ScZr3N (Pm-3m) / r2SCAN / density 5.80 g/cm³ / energy above competing phases 105 meV/atom / cohesive energy 5.95 eV/atom / states at Fermi level 0.89 per eV per atom
SmBi9 (P2/m), no spin / r2SCAN+rVV10 / density 10.01 g/cm³ / states at Fermi level 0.374 per eV per atom
Al2SiTe (I-42d) / r2SCAN and r2SCAN+rVV10 (remark: signs depend on the cell's orientation) / Pockels coefficient (r63) 2.36 pm/V / Pockels coefficient (r41) 2.27 pm/V
NaCdAlF6 (Pnma), at 300 K / r2SCAN / frequency below which heat is carried in 100 nm grains (50%) 60 cm-1 / frequency below which heat is carried in 100 nm grains (90%) 515 cm-1